DFT results

C10H8N2S2 in P21/c; r2SCAN+rVV10; computed bandgap 3.0 eV